{"formula": "Y8C4O3", "sg": "C2/m", "xc": "DFT (r2SCAN)", "imaginary dielectric function ε2 (interband only) at 3 eV": 5.3, "imaginary dielectric function ε2 (interband only) at 5 eV": 4.8}
{"formula": "zirconium tantalum carbide ZrTa₃C₄", "sg": "Pm3̄m", "xc": "DFT (r2SCAN)", "imaginary dielectric function ε2 (interband only) at 0.5 eV": 28, "imaginary dielectric function ε2 (interband only) at 0.75 eV": 11, "imaginary dielectric function ε2 (interband only) at 1 eV": 8.7, "imaginary dielectric function ε2 (interband only) at 1.25 eV": 10, "imaginary dielectric function ε2 (interband only) at 1.5 eV": 8.7, "imaginary dielectric function ε2 (interband only) at 2 eV": 5.8}
{"formula": "SrGaGe", "sg": "P3m1", "xc": "DFT (r2SCAN)", "imaginary dielectric function ε2 (interband only) at 0.5 eV": 1.9, "imaginary dielectric function ε2 (interband only) at 0.75 eV": 4.9, "imaginary dielectric function ε2 (interband only) at 1 eV": 6.6, "imaginary dielectric function ε2 (interband only) at 1.25 eV": 7.3, "imaginary dielectric function ε2 (interband only) at 1.5 eV": 7.1, "imaginary dielectric function ε2 (interband only) at 2 eV": 14}
{"formula": "intermetallic BaRhSn", "sg": "P2₁3", "xc": "DFT (r2SCAN)", "imaginary dielectric function ε2 (interband only) at 0.5 eV": 28, "imaginary dielectric function ε2 (interband only) at 0.75 eV": 12, "imaginary dielectric function ε2 (interband only) at 1 eV": 9.9, "imaginary dielectric function ε2 (interband only) at 1.25 eV": 15, "imaginary dielectric function ε2 (interband only) at 1.5 eV": 18, "imaginary dielectric function ε2 (interband only) at 2 eV": 17}
{"formula": "intermetallic MgPd₂Sn", "sg": "P4/mmm", "xc": "DFT (r2SCAN)", "imaginary dielectric function ε2 (interband only) at 3 eV": 8.4, "imaginary dielectric function ε2 (interband only) at 5 eV": 6.8}
{"formula": "silver magnesium selenide AgMg₃Se₄", "sg": "Pm3̄m", "xc": "DFT (r2SCAN)", "imaginary dielectric function ε2 (interband only) at 0.5 eV": 12, "imaginary dielectric function ε2 (interband only) at 0.75 eV": 6.8, "imaginary dielectric function ε2 (interband only) at 1 eV": 1.5, "imaginary dielectric function ε2 (interband only) at 1.25 eV": 1.6, "imaginary dielectric function ε2 (interband only) at 1.5 eV": 4.0, "imaginary dielectric function ε2 (interband only) at 2 eV": 2.2}
{"formula": "scandium rhodium carbide Sc₃RhC₄", "sg": "C2/m", "xc": "DFT (r2SCAN)", "imaginary dielectric function ε2 (interband only) at 0.5 eV": 9.2, "imaginary dielectric function ε2 (interband only) at 0.75 eV": 20, "imaginary dielectric function ε2 (interband only) at 1 eV": 24, "imaginary dielectric function ε2 (interband only) at 1.25 eV": 22, "imaginary dielectric function ε2 (interband only) at 1.5 eV": 17, "imaginary dielectric function ε2 (interband only) at 2 eV": 18}
{"formula": "lanthanum rhodium arsenide LaRh₂As", "sg": "Cmcm", "xc": "DFT (r2SCAN)", "imaginary dielectric function ε2 (interband only) at 3 eV": 16, "imaginary dielectric function ε2 (interband only) at 5 eV": 8.3}
{"formula": "zirconium nickel antimonide Zr₂NiSb₂", "sg": "P6₃/mmc", "xc": "DFT (r2SCAN)", "imaginary dielectric function ε2 (interband only) at 0.5 eV": 64, "imaginary dielectric function ε2 (interband only) at 0.75 eV": 41, "imaginary dielectric function ε2 (interband only) at 1 eV": 32, "imaginary dielectric function ε2 (interband only) at 1.25 eV": 25, "imaginary dielectric function ε2 (interband only) at 1.5 eV": 21, "imaginary dielectric function ε2 (interband only) at 2 eV": 17}
{"formula": "intermetallic MgPd₂Ga", "sg": "Cmcm", "xc": "DFT (r2SCAN)", "imaginary dielectric function ε2 (interband only) at 3 eV": 6.5, "imaginary dielectric function ε2 (interband only) at 5 eV": 6.7}
{"formula": "intermetallic SrMgSn₂", "sg": "P4/mmm", "xc": "DFT (r2SCAN)", "imaginary dielectric function ε2 (interband only) at 3 eV": 8.6, "imaginary dielectric function ε2 (interband only) at 5 eV": 4.9}
{"formula": "calcium platinum silicide CaPt₂Si₂", "sg": "I4/mmm", "xc": "DFT (r2SCAN)", "imaginary dielectric function ε2 (interband only) at 0.5 eV": 39, "imaginary dielectric function ε2 (interband only) at 0.75 eV": 46, "imaginary dielectric function ε2 (interband only) at 1 eV": 40, "imaginary dielectric function ε2 (interband only) at 1.25 eV": 23, "imaginary dielectric function ε2 (interband only) at 1.5 eV": 16, "imaginary dielectric function ε2 (interband only) at 2 eV": 11}